Calculated properties

compound & symmetry & theory & result \\
\hline
TiHfSi2 & Pmmm & PET-MAD-S 1.6 (machine-learned potential) & unit cell volume (4 atoms) 63.87 Å³; volume per atom 15.97 Å³ \\
Ir-In compound Ir2In5 & C2/c, no. 15 & PET-OMat-S (machine-learned potential) & unit cell volume (28 atoms) 595.5 Å³ \\